First-principles data

compound  space group  method  remark  result
spinel CdAl2S4  -  r2SCAN  -  unit-cell volume 1090 Å³; number of atoms in the cell 56
RbErSbF7  P-1  r2SCAN+rVV10  -  unit-cell volume (20 atoms) 315.6 Å³
LuI3 (lutetium iodide)  R-3  r2SCAN+D4  -  unit-cell volume (hexagonal axes, 24 atoms) 1002 Å³
ZrPtBe2 intermetallic  Fm-3m  r2SCAN  -  unit-cell volume 208.0 Å³; number of atoms in the cell 16; volume per atom 13.00 Å³
Mn3Co4Si (manganese cobalt silicide)  I4/mmm  HSE06  doubtful  unit-cell volume (Z = 2) 201.1 Å³
Mn2PCl  Cm  PBEsol  -  unit-cell volume 115.0 Å³; number of atoms in the cell 8
MgGe2HgTe4  P2/m  PBEsol  -  unit-cell volume 209.3 Å³; number of formula units Z 1
Fe13Ge3 (iron germanide)  Pm-3m  MACE-MPA-0 (machine-learned potential)  -  unit-cell volume (16 atoms) 192.1 Å³; volume per atom 12.00 Å³